| crystal | symmetry | case | theory | result |
|---|---|---|---|---|
| Sc6P2OS3 | C2/m, #12 | - | r²SCAN | S 3p electron count per atom (filled states) 4.8; EF-referenced center of mass of the occupied S 3p partial DOS -5.24 eV |
| Sc4CP2 | Pbam, #55 | - | r²SCAN | resistivity × MFP, worst axis 43.9 ×10⁻¹⁶ Ω m²; charge-current spin polarization Pj -3 % |
| Cu3GaS4 | I-42m, #121 | - | HSE | bulk elastic modulus 82 GPa |
| permingeatite (Cu3SbSe4) | - | substitutional Re on the Cu site (site 2 of 2), 1 in 12 | r²SCAN | unit cell dimension a 5.671 Å; cell length c 11.51 Å; mean dopant–neighbour distance over the 4 closest atoms 2.338 Å; relative variation of the volume per atom 2.180 % |
| zinc-blende InP | F-43m, #216 | pair made of substitutional C on the P site and a P vacancy | HSE | metastable (2+/1+) double donor level above the valence band 0.71 eV; metastable (2+/1+) double donor level below the conduction band 0.64 eV; metastable (1+/0) donor level above the valence band 0.30 eV; metastable (1+/0) donor level below the conduction band 1.05 eV |
| scheelite-type CsTcO4 (001) | - | 7.0 Å film | MACE-MPA-0 (machine-learned potential) | surface formation energy 0.18 J/m2 |
| CaPbHf2O6 | Imm2 | +2% biaxial strain in the (100) plane | GGA-PBEsol | lowest ω_opt(Γ) (< 0 if imaginary) -42.60 1/cm; average ε∞ 5.446; mean long-wavelength refractive index 2.334 |
| Ca2FeTeO6 | P-1, #2 | - | r2SCAN+U | elastic constant C44 60.5 GPa; elastic constant C55 52.4 GPa; elastic constant C66 57.9 GPa; elastic constant C14 -6.1 GPa; elastic constant C15 25.5 GPa; elastic constant C16 -3.5 GPa |
| RuIrF6 | P312 | - | r²SCAN | volume 11.8 Å³ per atom |
| BaMg3Cu | Pm-3m | - | r²SCAN | volume 27.0 Å³ per atom |
| Sr24Ca7SnO32 | R3m, #160 | - | PBE0 | calculated E_gap 4.24 eV |
| AgTaSe3 | Cmcm, #63 | - | r²SCAN | opaque-surface solar absorptance α_sol 62 %; daylight transmittance of a 10 nm film 37 %; width of the energy range where the principal components of Re ε differ in sign 0.00 eV; average interband dielectric loss factor ε″ over the 800–2500 nm band 3.8 |
| Eu6Mg7H26 | C2/m | - | r2SCAN shifted to the HSE06 gap | calculated E_onset − Eg 0.14 eV; lowest photon energy with direct absorption coefficient α_dir ≥ 10 μm⁻¹ 2.40 eV; absorption coefficient at 589 nm from direct transitions 0.022 per μm; photovoltaic efficiency limit of a 0.5 μm film from direct optical transitions 17.2 % |
| Cs2NaBAs2 | C2/m | - | r2SCAN + spin-orbit coupling | band gap Eg including spin-orbit coupling (r2SCAN) 1.86 eV |
| Ag5SiS4 | Pmmn | - | r²SCAN | ΔHf -0.23 eV per atom |
| C8H4Br6 | C2/c | - | r2SCAN+rVV10 | bulk elastic modulus 12 GPa |
| MnPt7Ge2Bi2 | I4/mmm | - | r²SCAN | d(log moment)/d(log volume) 0.24; bulk modulus −V(∂P/∂V) 133 GPa |
| YMgIr2Ga2 | P-3m1, #164 | - | r²SCAN | shear modulus G 61.0 GPa; modulus of elasticity 157 GPa; Poisson's ratio 0.28; D_calc 10 g/cm^3; bulk modulus −V(∂P/∂V) 114 GPa; universal anisotropic index 1.0 |
| Cd(0001) on Ni2Si(101) (Co2Si structure) | - | - | r2SCAN+rVV10 | work of separation 1.89 J/m2; interfacial work of adhesion (bounded above by 2γ of the metal) 0.92 J/m2; contact angle θ 0 °; interfacial distance 2.00 Å |
| Pm-3m Pd3Sn(100) on P-4m2 InGaSb2(001) [zincblende (100)] | - | - | r2SCAN+rVV10 | closest atomic contact across the interface 2.49 Å; interfacial dipole energy 0.629 eV |
| BeO | P63mc | W migration by the interstitial mechanism, wurtzite, charge +2, unpaired electrons: 2 | HSE | migration energy in the (0 0 1) plane 1.49 eV |
| C22H24CuN4O4 | P-1 | - | r2SCAN + spin-orbit coupling | orbital moment μL of Cu for spins parallel to [−0.13 −0.17 1] 0.021 μ_B; orbital moment μL of Cu for spins parallel to [1 −0.56 0.03] 0.022 μ_B |
| Sn | I4/m, #87 | 119Sn Mössbauer spectrum | r²SCAN | average isomer shift relative to CaSnO3 or SnO2 2.64 mm/s |
| Pt3Rh | P-6m2, #187 | on the lattice of Pt3Au | HSEsol | density of states N(E) averaged over approximately EF ± 0.2 eV 0.611 states/eV per atom; spin polarisation in the vicinity of the Fermi level -50.27 %; maximum site-projected spin moment 1.639 μ_B |